DFT results

- MoTiC2 (molybdenum titanium carbide) (R-3m, No. 166): SCAN (remark: doubtful: it includes the strain energy of another functional's geometry) energy of formation -0.53 eV per atom
- hexagonal perovskite Ba5Ta4O15: r²SCAN density 7.94 g/cm³, energy above competing phases -41 meV/atom, cohesive energy 6.84 eV/atom
- TaSnSe4 (tantalum tin selenide) (P-3m1, No. 164): PBE+D3(BJ) lattice constant a 3.643 Å, lattice constant c 12.13 Å
- LiBaH3 (Pm-3m): r2SCAN, without spin-orbit coupling mean electron mass 0.43 electron masses
- Ti-Au-Zn compound TiAu2Zn (P4/mmm, No. 123): r²SCAN largest atomic moment 0.83 μB, magnetisation 0.19 T, size of the spin polarisation at Fermi level 35 %, lead of parallel spins over the best other order 16.9 meV per magnetic atom
- CsFeSe2 (Immm): r2SCAN+rVV10 density 4.59 g/cm³, energy above competing phases -64 meV/atom, cohesive energy 3.75 eV/atom
- β-MoB2: r²SCAN density 7.14 g/cm³, energy above competing phases -51 meV/atom, cohesive energy 6.45 eV/atom, states at Fermi level 0.30 per eV per atom [expt.: density = 7.12 g/cm³ (rhomb); MoB2 (phase not stated): cohesive energy = 446.1 kcal/mol (derived from formation enthalpy at 298 K)]
- BNO4 (P3_121, No. 152): HSE06 volume 7.5 Å³ per atom
- Zr3Te4S2 (P3m1, No. 156): r2SCAN+D4 net moment 0.00 μB per atom
- LuMn4GeP (Pmn2_1, No. 31): r²SCAN calculated band gap 0.00 eV
- U3Co9Ni2B4 (P6/mmm): r²SCAN density 11.27 g/cm³, energy above competing phases 5 meV/atom, cohesive energy 5.44 eV/atom, states at Fermi level 0.78 per eV per atom
- NaCl-type SrO: G0W0 with the Bethe-Salpeter equation (from r2SCAN) energy of the lowest direct exciton by G0W0 and the Bethe-Salpeter equation 5.24 eV, calculated binding energy of the exciton that the optical gap counts 0.50 eV